When tetragonal Y4AuZn (space group P4/mmm, no. 123) is calculated with r2SCAN meta-GGA, the unit cell volume (6 atoms) is 161.3 Å³. We ran PET-OMAD-S (machine-learned potential) on orthorhombic Sr3SSe2 (space group Immm, no. 71) and found that its cell volume V (Z = 2) is 344.2 Å³. When tetragonal Sr2ZrRuO6 (space group P4/mcc, no. 124) is calculated with MACE-MPA-0 (machine-learned potential), the volume of the unit cell (20 atoms) is 271.4 Å³ and the volume per atom is 13.57 Å³. We ran r2SCAN meta-GGA on orthorhombic Cu5Ni3 (space group Cmmm, no. 65) and found that its unit cell volume is 176.4 Å³ and its number of atoms in the cell is 16.